Formula & Space group & Theory & Result \\
\hline
tetragonal Ba1 Hg2 Na5 & #123 & r2SCAN+rVV10 & unit cell volume 257.4 Å³; number of formula units Z 1; volume per atom 32.18 Å³ \\
monoclinic B2 O5 Th1 & #14 & PBE0 & unit cell volume (32 atoms) 321.6 Å³ \\
trigonal C4 Ti3 V3 & #156 & GGA-PBEsol & unit cell volume 110.9 Å³; number of formula units Z 1 \\
davemaoite (calcium metasilicate) & #221 & r²SCAN & unit cell volume (5 atoms) 45.53 Å³; volume per atom 9.107 Å³ \\
trigonal Ba2 F14 Sr2 Zn3 & #143 & r²SCAN & unit cell volume (Z = 1) 302.1 Å³; volume per atom 14.39 Å³ \\
monoclinic Na2H2P2O7·6H2O & #15 & r2SCAN+rVV10 & unit cell volume 1105 Å³; number of atoms in the cell 124 \\
trigonal Ga1 I1 Te1 & #156 & HSE06+D3 & unit cell volume (Z = 1) 100.1 Å³ \\
cubic Co4 Mn1 Ti3 & #229 & r²SCAN & unit cell volume 206.0 Å³; number of formula units Z 2 \\
WIr3Si4 & P21/m & r²SCAN & unit cell volume 1149 Å³; number of atoms in the cell 80 \\
orthorhombic Hg3 S4 Zn1 & #38 & Stillinger-Weber (force field) & unit cell volume 379.9 Å³; number of atoms in the cell 16 \\
SnZn2Se2Te & P-3m1 & GGA-PBE & unit cell volume 142.6 Å³; number of formula units Z 1; volume per atom 23.77 Å³ \\
cubic Pd1 Ru1 V6 & #200 & SCAN & unit cell volume 106.8 Å³; number of formula units Z 1 \\
cubic F6 Sn1 Zr1 & #225 & PET-MAD-S 1.6 (machine-learned potential) & unit cell volume 694.4 Å³; number of formula units Z 4; volume per atom 21.70 Å³ \\
tetragonal Cd1 Pb1 S2 & #123 & GGA-PBEsol & unit cell volume 90.91 Å³; number of formula units Z 1; volume per atom 22.73 Å³ \\
LaPt2Al & Cmcm & r²SCAN & unit cell volume 329.4 Å³; number of atoms in the cell 16; volume per atom 20.59 Å³ \\
orthorhombic Ca2 S1 Se5 Sn4 & #65 & HISS & unit cell volume 635.3 Å³; number of formula units Z 2 \\
MgSc2O4 & Imma & GGA-PBE & unit cell volume 336.8 Å³; number of atoms in the cell 28 \\
orthorhombic Hf1 Ni1 Si1 & #62 & r²SCAN & unit cell volume (12 atoms) 173.0 Å³; volume per atom 14.42 Å³ \\
tetragonal B2 Fe2 N3 Y3 & #139 & GGA-PBEsol & unit cell volume (20 atoms) 236.1 Å³ \\
rock-salt InN & Fm-3m & CHGNet 0.3.0 (machine-learned potential) & unit cell volume (Z = 4) 105.6 Å³ \\
InPO3 & R3m & optB88-vdW & unit cell volume (hexagonal axes) 183.1 Å³; number of formula units Z 3 \\
trigonal Ni2 Pt1 Ru3 & #156 & BEEF-vdW & unit cell volume (Z = 1) 81.12 Å³ \\
cubic Ir3 W1 & #221 & GGA-PBEsol & unit cell volume 57.33 Å³; number of formula units Z 1; volume per atom 14.33 Å³ \\
orthorhombic Ba1 Hg1 Se2 & #26 & PBE+D3 & unit cell volume 492.3 Å³; number of formula units Z 4 \\
tetragonal Cu1 N1 Se1 Th1 & #129 & r²SCAN & unit cell volume 144.9 Å³; number of atoms in the cell 8 \\
rhombohedral KAsF6 & R-3 & PET-MAD-S 1.6 (machine-learned potential) & unit cell volume (hexagonal axes) 329.0 Å³; number of atoms in the cell 24 \\
hexagonal Cu1 La2 Si3 & #187 & r²SCAN & unit cell volume 128.8 Å³; number of atoms in the cell 6; volume per atom 21.47 Å³ \\
Mg5SSe3Te & R3m & SevenNet-l3i5 (machine-learned potential) & unit cell volume (hexagonal axes) 826.2 Å³; number of formula units Z 3 \\
thortveitite-type scandium disilicate & - & DFT-LDA & unit cell volume (Z = 2) 246.9 Å³ \\
orthorhombic Be2 Ge1 N2 O1 & #36 & r²SCAN & unit cell volume 207.6 Å³; number of formula units Z 4 \\
rhombohedral Al1 Ga1 In5 N7 & #160 & r²SCAN & unit cell volume (hexagonal axes) 485.9 Å³; number of atoms in the cell 42 \\
monoclinic Ge4 N4 O1 S1 & #8 & HSE & unit cell volume 291.1 Å³; number of formula units Z 2 \\